| crystal | symmetry | system | method | remark | result |
|---|---|---|---|---|---|
| HfS₃ | Cmcm, No. 63 | Hf vacancy (V_Hf) | r2SCAN+rVV10 with HSE06 band edges | further charges may be stable | free-to-bound emission linewidth at 300 K (hole capture in charge state 0) 0.41 eV |
| Tl₃BSe₃ | P2₁/m, No. 11 | n-type carriers | r2SCAN with spin–orbit coupling | The undoped crystal's own electrons and holes change the coefficient by 10 μV/K or more up to 10¹⁸ per cm³ at 900 K, and the second set's often at heavier doping and lower temperature too. Those values hang on the gap, and on giving electrons and holes the same relaxation time. r2SCAN usually makes a gap too narrow. HSE06 gives these bands a gap of 1.10 eV | Seebeck coefficient at 300 K and a carrier concentration of 1e+18 cm⁻³ -517 uV/K; Seebeck coefficient at 300 K and a carrier concentration of 1e+19 cm⁻³ -321 uV/K; Seebeck coefficient at 300 K and a carrier concentration of 1e+20 cm⁻³ -138 uV/K; Seebeck coefficient at 300 K and a carrier concentration of 1e+21 cm⁻³ -28 uV/K |
| YBiO₂I₂ | P4mm, No. 99 | neutral Bi self-interstitial (Biᵢ), pure-element reservoirs, 24-atom supercell | HSE06+D3(BJ) | doubtful: it includes the strain energy of another functional's geometry | defect formation energy 4.22 eV |
| CuPt₃O₆ | Cmmm, No. 65 | - | r2SCAN+U | - | P(EF) -47 % |
| Ga7AlP8 | F-43m | Si on Al's site, in the growth that favours it most | r2SCAN with HSE06 band edges | - | defect formation energy at the valence band maximum (q = +1) -0.97 eV; defect formation energy at the valence band maximum (q = 0) 1.26 eV; defect formation energy at the valence band maximum (q = -1) 3.74 eV |
| MgGeN₂ | I-42d, No. 122 | Ge antisite on the N site (Ge_N) | r2SCAN with HSE06 band edges | - | free-to-bound emission linewidth at 300 K (hole capture in charge state -1) 0.46 eV |
| LaTmO₃ | Pnma, No. 62 | Mg-for-Tm substitution (Mg_Tm), defect formation energy minimized over growth conditions | r2SCAN with HSE06 band edges | - | defect formation energy at the valence band maximum (q = +1) 1.08 eV; defect formation energy at the valence band maximum (q = 0) 1.80 eV; defect formation energy at the valence band maximum (q = -1) 2.65 eV |
| Sb₄SeS | P-1, No. 2 | - | MS0 | - | computed electronic band gap 0.00 eV |